Calculated properties

Formula	Space group	Functional	Unit cell volume (hexagonal axes) [Å³]	Number of formula units Z	Volume per atom [Å³]
As7Cd4Ge4P	R3m	GGA-PBEsol	1210	3	25.21